[DFT-r2SCAN] SrAl2Ge2O8 in P-3, temp. 600 K: lattice contribution to the thermal conductivity along a within one grain of size 100 nm = 2.2 W/m-K, lattice contribution to the thermal conductivity along b within one grain of size 100 nm = 2.2 W/m-K, intragrain lattice thermal conductivity along c for a grain size of 100 nm = 1.7 W/m-K
[DFT-r2SCAN] SrMg2O3 in Immm, at 600 K: lattice contribution to the thermal conductivity along a within one grain of size 100 nm = 4.6 W/m-K, lattice contribution to the thermal conductivity along b within one grain of size 100 nm = 5.1 W/m-K, intragrain lattice thermal conductivity along c for a grain size of 100 nm = 3.3 W/m-K